DFT results

silver silicide Ag₂Si₃ (P6₃/mmc) by PET-OMAD-S (machine-learned potential) → unit-cell volume 178.4 Å³, number of atoms in the cell 10